Simulation summary

compound & space group & system & theory & result \\
\hline
As₂BaRh₅ & #71 & - & r2SCAN & ε_2^inter(3 eV) 13; ε_2^inter(5 eV) 5.3 \\
MnRh2As & Immm & - & r2SCAN & reflectivity (450 nm) 51 %; reflectivity (550 nm) 50 %; reflectivity (633 nm) 51 %; reflectivity (650 nm) 50 % \\
LaScZn₄ & #191 & - & r2SCAN & Drude plasma energy ħΩ_p 3.64 eV; Fermi-surface rms average of v_F 4.17 ×10⁵ m/s; ρλ 16.6 ×10⁻¹⁶ Ω m²; ħω_p,min 3.18 eV; largest principal plasma frequency 3.85 eV; ρλ product along the best axis 15.7 ×10⁻¹⁶ Ω m² \\
BaN₇Si₄Y & #186 & - & r2SCAN & Kurtz–Perry effective second-harmonic generation coefficient d_KP 3.27 pm/V; maximum second-order NLO coefficient d for co-polarized fundamental and SH waves 6.40 pm/V; Miller's rule coefficient Δ 0.056 pm/V \\
tetragonal Ti₅Se₄(110) covered by cubic Mo(110) & - & - & r²SCAN+rVV10 & work of separation W_sep 2.28 J/m²; closest atomic contact across the interface 2.51 Å; contact potential 0.988 eV \\
AlAsGe & #44 & - & r²SCAN+rVV10 & V/N 22.9 A^3/atom \\
AlGeNaSe₄ & #82 & - & WC & formation enthalpy -0.67 eV atom⁻¹ \\
AsTe & #225 & - & PBEsol + spin-orbit coupling & temperature coefficient of resistance (TCR) at 300 K 0.35 % per K; resistivity ρ at T = 77 K 2.2 μΩ·cm; lowest 8 nm nanowire resistivity among the three axes at 300 K 15 μΩ·cm; current-weighted electron mean free path at 300 K 5.8 nm; τ_Drude (300 K) 3.6 fs; electronic contribution to the thermal conductivity at 300 K (Wiedemann–Franz law) 67 W m-1 K-1 \\
CeO₆SbTi & #149 & - & r²SCAN+U & effective mass of electrons 1.20 m_0 \\
Sc2YAl2N5 & R3m & - & r2SCAN & frequency of the lowest Γ-point optical mode (negative values denote imaginary frequencies) 113.3 cm^-1; direction-averaged lattice contribution to the thermal conductivity at 300 K 6.297 W m-1 K-1; lattice thermal conductivity κ_⊥ (normal to c) at 300 K 6.444 W m-1 K-1; lattice thermal conductivity in the c direction at 300 K 6.003 W m-1 K-1; average κ_L at 300 K (isotopically pure) 6.298 W m-1 K-1 \\
B₈MoW & #187 & (101̄1) slab & r2SCAN & surface energy σ 3.01 J/m² \\
LaFe3Ge2 & P63/mmc & Ga substituting for Ge, 1 in 12 & PBEsol & electronic density of states near the Fermi level (within about 0.4 eV) 0.850 states/eV per atom; degree of spin polarisation around E_F -24.40 %; total spin magnetic moment of the cell 28.14 μ_B; largest atomic spin magnetic moment 2.472 μ_B \\